Computed values

Task: estimate the r2SCAN+D3(BJ)-ATM result for LaNbO4 (space group I41/a).
Answer: unit cell volume 337.2 Å³ and number of formula units Z 4

Q: What does TM give for LaAsSb (space group No. 129)?
A: The unit cell volume (6 atoms) is 158.4 Å³.

Task: estimate the r2SCAN+U result for Cs2VCl5 (space group No. 123).
Answer: unit-cell volume (Z = 1) 270.8 Å³

Q: What does PBEsol give for Tl2Ga2SeTe3 (space group No. 63)?
A: The unit cell volume (32 atoms) is 912.7 Å³.

Q: What does PBEsol give for Mg5SSeTe3 (space group No. 160)?
A: The unit-cell volume (hexagonal axes, 30 atoms) is 885.2 Å³.

Task: estimate the r2SCAN result for NaNi2Al (space group P63/mmc).
Answer: unit-cell volume (8 atoms) 147.8 Å³

Q: What does r2SCAN+rVV10 give for B1 SrTe?
A: The unit cell volume (8 atoms) is 296.2 Å³.

Task: estimate the r2SCAN result for Na2S5 (space group No. 12).
Answer: cell volume (14 atoms) 293.5 Å³